Cs3LaI6 [P4_2/m, tetragonal]; r2SCAN+rVV10 shifted to the HSE06 gap; onset of direct absorption at 1 per μm: 4.30 eV; theoretical onset above band gap: 0.06 eV; onset of direct absorption at 10 per μm: 4.36 eV; direct absorption at 589 nm: 0.00 per μm; efficiency of an ideal solar cell 0.5 μm thick by direct absorption: 0.0 %
K9Y3Si12O32F2 [P-1, triclinic]; r2SCAN shifted to the HSE06 gap; onset of direct absorption at 1 per μm: 7.03 eV; theoretical onset above band gap: 0.55 eV; onset of direct absorption at 10 per μm: 8.37 eV; direct absorption at 589 nm: 0.00 per μm; efficiency of an ideal solar cell 0.5 μm thick by direct absorption: 0.0 %
ErCo(CN)6 [P6_3/mmc, hexagonal]; r2SCAN shifted to the HSE06 gap (remark: 4f levels left out); onset of direct absorption at 1 per μm: 6.45 eV; theoretical onset above band gap: 0.32 eV; onset of direct absorption at 10 per μm: 6.66 eV; direct absorption at 589 nm: 0.00 per μm; efficiency of an ideal solar cell 0.5 μm thick by direct absorption: 0.0 %
C17H17O5P [P2_1, monoclinic]; r2SCAN+rVV10 shifted to the HSE06 gap; onset of direct absorption at 1 per μm: 2.88 eV; theoretical onset above band gap: 0.02 eV; onset of direct absorption at 10 per μm: 3.29 eV; direct absorption at 589 nm: 0.00 per μm; efficiency of an ideal solar cell 0.5 μm thick by direct absorption: 5.8 %